Computed values

Task: estimate the mBEEF result for VTe₂ (vanadium ditelluride) [R3m, No. 160].
Answer: net spin moment 0.33 μB per atom